Computed values

Crystal & Symmetry & System & Functional & Theoretical band gap E$_g$ [eV] & experimental value \\
\hline
Ni$_3$Cu$_3$Ga$_2$ & Pmmm & - & DFT-LDA & 0.00 & - \\
AgNi$_2$Si & I4/mcm & - & hybrid DFT (HSE06) & 0.00 & - \\
HgCdSSe & Cm & - & HSE12s & 1.01 & - \\
Sr$_2$PaScBi$_4$ & P2/m & - & r2SCAN+rVV10 & 0.45 & - \\
MoO$_3$-II & P2$_1$/m & +1.5% (001) biaxial strain & hybrid DFT (HSE06) & 3.52 & unstrained MoO3 (Pnma): band gap 2.9 eV \\
Bi6ZrO12 & R-3 & - & hybrid DFT (HSE06) & 0.00 & - \\
La$_2$AgAuSn$_2$ & P3m1 & - & hybrid DFT (HSE06) & 0.00 & - \\
LaNpO$_2$Cl$_2$ & P4mm & - & DFT (r2SCAN) & 1.23 & - \\